Calculated properties

Crystal	Space group	System	Functional	Average volume per atom [Å^3/atom]
K4InNp3S8	R-3m	-	r2SCAN+rVV10	26.4
CoSbO2(PO4)	I41/amd	-	r2SCAN+U+rVV10	11.1
Sc3CoAl	C2/m	-	r²SCAN	19.1
Zr2Nb4Ga3C3	C2/c	-	r²SCAN	15.1
ScCr2B6	P6/mmm	-	r2SCAN+rVV10	8.4
GaSb3STe5	R3m	at 4 GPa	rVV10	28.5
GaAl5	P-6m2	-	r2SCAN+SOC	16.2
Ir2ZrGe	Cmcm	-	r²SCAN	16.2